Calculated properties

Formula & Method & Computed lower sheet's gap [eV] & Computed upper sheet's gap [eV] \\
\hline
2D heterostructure magnesium iodide/germanium selenide & HSE06 with r2SCAN's spin-orbit shift & 1.82 & 4.25 \\
2D heterostructure zirconium disulfide/palladium disulfide & HSE06 with r2SCAN's spin-orbit shift & 2.21 & 1.98 \\